DFT results

KTl<sub>2</sub>TaSe<sub>4</sub> (I-42m) by PBEsol → K<sub>0</sub> 21 GPa
cesium tetrafluoroaurate(III) (Immm) by r2SCAN → K<sub>0</sub> 22 GPa